| Crystal | Symmetry | Functional | Highest phonon energy ħω_max [meV] |
|---|---|---|---|
| tetragonal Ta2ZrN | P4/nmm | PBEsol + SOC | 71 |
| orthorhombic SnLa3Te2 | Immm | PBEsol + SOC | 18 |
| Sc3Ru2Zn | P4/mmm | r²SCAN | 39 |